compound & space group & method & result & experiment \\
\hline
Bi2AlS4I & C2/m, No. 12 & optB86b-vdW & ΔH$_f$ -0.64 eV/atom & - \\
macedonite (TiPbO$_3$) & - & DFT (r2SCAN) & clamped-ion dielectric permittivity ε(∞) 6.37 & electronic permittivity = 6.25 \\